Simulation summary

crystal	symmetry	case	method	remark	result	lab value
GaPtHf	P-6m2, hexagonal	-	PET-OMAD-S (machine-learned potential)	without LO-TO splitting	top zone-centre optical mode 228 1/cm	-
AuYS2	R-3m, rhombohedral	Y_Au center, at the allowed chemical potentials that minimize its formation energy	r2SCAN+rVV10 with HSE06 band edges	further charges may be stable	formation energy E_f of the defect with charge +2 for a Fermi level at the top of the valence band -0.07 eV; formation energy E_f of the defect with charge +1 for a Fermi level at the top of the valence band 1.29 eV; formation energy E_f of the defect with charge 0 for a Fermi level at the top of the valence band 2.80 eV	-
C7H6FNO4	C2/c, monoclinic	-	r2SCAN+rVV10	-	⟨V_Bader⟩(C) 8.4 Å³; ⟨V_Bader⟩(H) 3.2 Å³; ⟨V_Bader⟩(O) 16.8 Å³; ⟨V_Bader⟩(N) 13.2 Å³; ⟨V_Bader⟩(F) 17.0 Å³	-
Al2Ca3Si3O12	Ia-3d, cubic	-	r2SCANh	-	formation enthalpy -3.3 eV per atom	formation enthalpy = -6642.9 kJ/mol, or -3.4425 eV/atom (grossular, 298 K)
Ni4SrP3	P4/mmm, tetragonal	-	r²SCAN	-	unscreened free-carrier plasma energy ħω_p 4.64 eV; minimum unscreened plasma energy over polarizations 1.96 eV; lowest bulk plasmon energy 17.11 eV; negative of the ratio of the real to the imaginary part of the permittivity at 633 nm 0.72; absorptance averaged over the solar spectrum in the opaque limit 39 %; visible light transmittance of a 10 nm film 46 %	-
ZrMnSe3	P21/m, monoclinic	at 600 kelvin	r2SCAN+rVV10	-	lattice thermal conductivity along the a axis within a single 100 nm grain 0.56 W m-1 K-1; κL along b in a single 100 nm grain 1.2 W m-1 K-1; c-axis κph within one 100 nm crystallite 0.73 W m-1 K-1	-
Ru2B3	P63/mmc, hexagonal	dilute Zr_Ru center	r²SCAN	with a chemical potential of -0.76 eV for the replaced atom	solution energy referenced to the solute's elemental chemical potential 0.65 eV	-
Sc3PS2	P-3m1	-	r²SCAN	-	G-modulus 65.5 GPa; Young's modulus (Y) 162 GPa; Poisson ratio (ν) 0.24; mass density 3.52 g cm⁻³; bulk modulus B 103 GPa; elastic anisotropy index Aᵁ 0.66	-
ZrGa	I41/amd	-	r²SCAN	-	mass density 6.96 g cm⁻³; formation energy with respect to competing phases -53 meV/atom; cohesive energy per atom 4.99 eV per atom; electronic DOS g(EF) 0.47 per eV per atom	-
PdSrTeO6	P312, trigonal	-	r²SCAN	-	Pd 4d electron count per atom (filled states) 7.8; centre of gravity of the occupied Pd 4d states with respect to the top of the valence band -3.46 eV; Te 5s electron count per atom (filled states) 0.7; centre of gravity of the occupied Te 5s states with respect to the top of the valence band -9.38 eV; Te 5p electron count per atom (filled states) 1.2; centre of gravity of the occupied Te 5p states with respect to the top of the valence band -5.38 eV	-
FeMn2Cr	P4/mmm, tetragonal	-	r2SCAN + spin-orbit coupling	-	Fe orbital moment for magnetization along the a axis -0.009 μ_B	-
C4H4O2	P-1	at 4 GPa	DFT-LDA	-	calculated lowest direct band-gap energy E_dir 3.620 eV	-